Simulation summary

Sn2ZrC3 in Imm2 by DFT (PBEsol) → unit cell volume 193.4 Å³, number of atoms in the cell 12, volume per atom 16.12 Å³
ordered Zr0.5Ti0.5S3 in Pm by PBE+D3(BJ) → unit-cell volume (8 atoms) 152.4 Å³